According to r2SCAN+rVV10, As4 Ba3 P2 Sr3 (#189) has an elastic constant C11 of 70.1 GPa, an elastic constant C12 of 32.7 GPa, an elastic constant C13 of 26.4 GPa, an elastic constant C33 of 68.6 GPa and an elastic constant C44 of 24.7 GPa.
At the r2SCAN+rVV10 level, Ta1 Te5 (#63) shows an elastic constant C11 of 77.1 GPa, an elastic constant C13 of 18.7 GPa, an elastic constant C22 of 28.0 GPa, an elastic constant C23 of 4.8 GPa and an elastic constant C33 of 80.6 GPa.
At the r²SCAN level, B3 H2 Na3 O7 (#62) shows an elastic constant C11 of 114 GPa, an elastic constant C12 of 29.9 GPa, an elastic constant C13 of 56.5 GPa, an elastic constant C22 of 78.3 GPa, an elastic constant C23 of 23.0 GPa and an elastic constant C33 of 114 GPa.
According to r2SCAN+rVV10, Ba3 In1 P3 (#62) has an elastic constant C11 of 59.6 GPa, an elastic constant C12 of 28.2 GPa, an elastic constant C13 of 22.4 GPa, an elastic constant C22 of 79.4 GPa, an elastic constant C23 of 22.1 GPa and an elastic constant C33 of 56.7 GPa.
According to r²SCAN, VFeIrPt (Pmmm) has an elastic constant C44 of 210 GPa, an elastic constant C55 of 171 GPa and an elastic constant C66 of 154 GPa.
At the r2SCAN+U level, Sr4CoIr3O12 (P-1) shows an elastic constant C44 of 66.5 GPa, an elastic constant C55 of 69.4 GPa, an elastic constant C14 of -3.0 GPa, an elastic constant C15 of -0.4 GPa and an elastic constant C24 of -5.5 GPa.
At the r2SCAN+rVV10 and r2SCAN level, La3CuGeSe7 (P63) shows an elastic constant C11 of 101 GPa, an elastic constant C12 of 34.2 GPa, an elastic constant C13 of 41.4 GPa, an elastic constant C33 of 88.5 GPa and an elastic constant C44 of 30.9 GPa.
According to r2SCAN+U, C4 Ca1 Co3 O12 (#1) has an elastic constant C45 of 16.2 GPa, an elastic constant C46 of 3.7 GPa and an elastic constant C56 of -0.7 GPa.